Formula & Symmetry & Theory & Result \\
\hline
Co$_{2}$RuMo & No. 123 & PBEsol & electron-phonon resistivity at 300 K 12.4 micro-ohm cm \\
AlIn$_{2}$P$_{3}$ & No. 119 & PBE0@PBE & computed energy gap 2.74 eV \\
AlRu$_{2}$Mo & No. 123 & PBEsol & electronic DOS in a window of about ±0.2 eV centered on the Fermi energy 0.646 states/eV per atom; average v$_{F}$ 3.841 10⁵ m/s; G$_{VRH}$ 104.3 GPa; modulus of elasticity (Hill average) 276.6 GPa; C$_{11}$ 376.4 GPa; C$_{12}$ 202.8 GPa \\
Pt$_{2}$HgS$_{3}$ & No. 164 & r2SCAN & density 9.80 g/cc; formation energy with respect to competing phases -1 meV/atom; cohesive energy (E$_{coh}$) 3.89 eV/atom; electronic DOS g(E$_{F}$) 0.10 per eV per atom \\